Simulation summary

Calculations on bismuth dissolved at low concentration in Hf3Si2 (space group P4/mbm, #127) with r2SCAN meta-GGA yield an enthalpy of solution of Bi of 1.21 eV, an E_sol(Bi) at the solubility limit of 1.21 eV, a volume change per Bi solute atom of 13.7 Å3 and a solute–vacancy binding energy of bismuth of 1.08 eV.